Calculated properties

[PBEsol] Na₄AgCl₃Br₂ [Immm]: cell volume = 461.9 Å³, number of atoms in the cell = 20